Simulation summary

* spinel Ni2CoO4 (space group Fd-3m, No. 227): DFT (r2SCAN) total magnetic moment per formula unit 5.00 μB
* KSnP (potassium tin phosphide) (space group P63mc, No. 186): DFT (PBE) total magnetic moment per formula unit 0.00 μB
* Li3ZnAlS4 (lithium zinc aluminum sulfide) (space group P21, No. 4): r2SCANh total magnetic moment per formula unit 0.00 μB
* Cs3P2F12I (space group R-3c, No. 167): DFT (r2SCAN) total magnetic moment per formula unit 0.00 μB
* Pt7Ni intermetallic (space group I4/mmm, No. 139): DFT (r2SCAN) (remark: not the ground state) total magnetic moment per formula unit 0.00 μB
* CdMnO2 (cadmium manganese oxide) (space group Pmmm, No. 47): DFT (PBE) total magnetic moment per formula unit 0.00 μB
* Ba2SnRuO6 (space group Fm-3m): DFT (PBEsol) (remark: other calculations of this phase find no net moment) total magnetic moment per formula unit 2.10 μB
* Ti3Zn2Cd intermetallic (space group Cmmm, No. 65): BLYP (remark: another spin order may be lower) total magnetic moment per formula unit 1.22 μB
* Cu2WO4 (copper tungsten oxide) (space group P-1, No. 2): r2SCAN+U+rVV10 total magnetic moment per formula unit 0.00 μB
* BiTeO3F (space group P21/m, No. 11): DFT (r2SCAN) total magnetic moment per formula unit 0.00 μB
* Gd4CN2Se (space group P21/m, No. 11): DFT (r2SCAN) (remark: the magnetic order is undecided) total magnetic moment per formula unit 0.00 μB
* L12 Co3Nb (space group Pm-3m, No. 221): DFT (r2SCAN) total magnetic moment per formula unit 1.79 μB